{"formula": "GdBiO3", "sg": "R-3", "xc": "DFT (r2SCAN)", "Gd-site V_zz [×10²¹ V/m²]": 6.98, "η of the EFG at Gd": 0.00, "Gd NQCC (absolute value) [MHz]": 214, "frequency of the uppermost Gd NQR line [MHz]": 107, "Bi-site V_zz [×10²¹ V/m²]": -42.7, "η of the EFG at Bi": 0.00}
{"formula": "barium silver phosphide (Ba₅AgP)", "sg": "P2₁/m, monoclinic", "xc": "DFT (r2SCAN)", "Ag-site V_zz [×10²¹ V/m²]": -4.08, "η of the EFG at Ag": 0.49, "P-site V_zz [×10²¹ V/m²]": 0.44, "η of the EFG at P": 0.14}